Simulation summary

compound & space group & theory & ΔE_hull [meV/atom] & E_coh per atom [eV/atom] & calculated density [g cm⁻³] \\
\hline
CsNbS3 & P21/m & r2SCAN+rVV10 & 8 & 4.68 & 3.71 \\
LuScS2Br2 & Pmm2 & r2SCAN+rVV10 & 8 & 5.15 & 4.64 \\